Simulation summary

Si9 Y4 (P-6) / r2SCAN+rVV10 / density: 3.87 g/cm³ / energy above competing phases: 71 meV/atom / cohesive energy: 5.22 eV/atom / states at Fermi level: 0.26 per eV per atom